Formula & Symmetry & System & Functional & Remark & Result \\
\hline
triclinic CH3F2NOS & P-1 & under biaxial strain of +1% in the (100) plane & HSE06+BSE & - & binding energy of the lowest zero-momentum exciton 3.089 eV; first bright exciton energy EX 5.289 eV; refractive index at 589 nm including excitonic effects 1.574 \\
cubic Ta4GaTe8 & F-43m & - & HSE & - & largest sphere-integrated Ta moment magnitude 0.14 Bohr magnetons \\
C4H5NO2S2 & P212121 & - & r²SCAN+rVV10 & - & E above hull 174 meV atom⁻¹; energy of cohesion 4.58 eV atom⁻¹; ρ 1.82 g/cm3 \\
tetragonal Ni15MgGe4 & P4/mmm & - & r²SCAN & - & mean Mg Bader volume 4.7 Å^3; mean Ni Bader volume 11.3 Å^3; mean Ge Bader volume 12.3 Å^3 \\
monoclinic Ag3Ni2La2 & C2/m & - & r²SCAN & - & ε1 at 633 nm -1.4; Im(ε) at 633 nm 21 \\
a-TaTiWOx (Ta:Ti:W = 48:26:26) & - & - & r²SCAN+rVV10 & a learned potential made the glass & mass density 6.23 g/cm3 \\
film of R-3m KLaO2(10-11) on Pmc21 AlInN2(010) [wurtzite (10-10)], lattice match 3 & - & - & r²SCAN+rVV10 with HSE06 band edges & - & valence band step from AlInN2 to KLaO2 -0.570 eV; conduction band step from AlInN2 to KLaO2 2.04 eV \\
sillenite Bi12GeO20 & - & - & r²SCAN & signs depend on the cell's orientation & electronic contribution to the Pockels coefficient r41 -0.54 pm/V \\
SrAg2SiO3Se & P1 & - & MACE-MPA-0+D3(BJ) (machine-learned potential) & without LO-TO splitting & highest phonon wavenumber at q = 0 (without LO–TO splitting) 948 cm-1 \\
monoclinic OsAg3I2F6 & C2/m & 189Os Mössbauer parameters & r²SCAN & - & Os IS (vs. 189Ir source) 0.26 mm/s \\
monoclinic TiCrTe4 & C2/m & - & r²SCAN+rVV10 & - & dNN(Cr–Te) 2.72 Å; dNN(Ti–Te) 2.75 Å \\
Sr3AgSn2 & Pnma & - & r²SCAN & - & computed electronic band gap Eg with SOC included 0.00 eV \\
B33 HfNi & Cmcm & - & r²SCAN & - & root mean square displacement (RMSD) of Hf along the crystallographic a axis at 298 K 0.073 Å; root-mean-square displacement of hafnium atoms along b at 298 K 0.073 Å; 298 K rms displacement ⟨u_c²⟩^(1/2) of hafnium atoms 0.082 Å; root mean square displacement (RMSD) of Ni along the crystallographic a axis at 298 K 0.101 Å; root-mean-square displacement of nickel atoms along b at 298 K 0.078 Å; 298 K rms displacement ⟨u_c²⟩^(1/2) of nickel atoms 0.071 Å \\
rhombohedral Sn2Ni2NbSc & R3m & - & r²SCAN with spin–orbit coupling & - & valence-band spin splitting 0.00 meV; spin splitting ΔCB 0.00 meV; CB spin-splitting coefficient α 0.14 eV Å \\
tetragonal ZnEu2Ge2OS6 & P-421m & - & r²SCAN & - & E_coh 4.26 eV atom⁻¹ \\
a-Al0.9Hf0.1O1.55 on top of 4H-SiC & - & - & r²SCAN with hybrid band edges & a learned potential made the glass & hole barrier height 3.011 eV \\
triclinic C16H16BeN2O3 & P-1 & - & HSE & - & computed minimum vertical gap between the valence and conduction bands 3.22 eV; computed electronic band gap Eg with SOC included 3.20 eV \\
triclinic C21H17ClFN3O2 & P1 & - & r²SCAN+rVV10 & - & energy separation ΔE to the next valence band 0.06 eV \\
monoclinic Au2BaSi & Pm & - & r²SCAN & - & reflectance at 450 nm 43 %; reflectance at 550 nm 46 %; reflectance at 633 nm 46 %; reflectance at 650 nm 46 % \\
monoclinic CuAu2FrSe2 & C2/m & +2% strain along [010], no Poisson relaxation & r²SCAN & - & total (electronic + ionic) dielectric constant 7.7 \\
Pnma Sr2Sn(100) on a P42/nmc ZrO2(001) substrate & - & - & r²SCAN+rVV10 & - & ideal work of separation (W_sep) 0.927 J m⁻²; shortest nearest-neighbor distance across the interface 2.41 Å; interface dipole (ID) -1.22 eV \\
Cu2HgIn2S5 & Cm & holes & r²SCAN with spin–orbit coupling & The undoped crystal's own electrons and holes change the coefficient by 10 μV/K or more up to 10¹⁹ per cm³ at 300 K, up to 10²⁰ at 600 K and up to 10²⁰ at 900 K, and the second set's often at heavier doping and lower temperature too. Those values, of which some even have their sign reversed, hang on the gap, and on giving electrons and holes the same relaxation time. r2SCAN can close a real gap & 300 K Seebeck coefficient when doped to 1e+18 carriers per cubic centimeter -25 uV/K; 300 K Seebeck coefficient when doped to 1e+19 carriers per cubic centimeter 114 uV/K; 300 K Seebeck coefficient when doped to 1e+20 carriers per cubic centimeter 122 uV/K; 300 K Seebeck coefficient when doped to 1e+21 carriers per cubic centimeter 44 uV/K \\
cubic CuPt4Ti & F-43m & - & HSE & - & computed bandgap 0.00 eV \\
rhombohedral Ru2O3F3 & R-3 & - & r²SCAN & - & 298 K rms displacement ⟨u_c²⟩^(1/2) of ruthenium atoms 0.061 Å; root-mean-square displacement of ruthenium perpendicular to the c axis at 298 K 0.060 Å; 298 K rms displacement ⟨u_c²⟩^(1/2) of oxygen atoms 0.092 Å; root-mean-square displacement of oxygen perpendicular to the c axis at 298 K 0.086 Å; 298 K rms displacement ⟨u_c²⟩^(1/2) of fluorine atoms 0.094 Å; root-mean-square displacement of fluorine perpendicular to the c axis at 298 K 0.100 Å \\